First-principles data

At the r²SCAN+rVV10 and r²SCAN level, Bi₄SeS₅ (No. 12) shows a mean energy of the longitudinal polar phonons of 23 meV.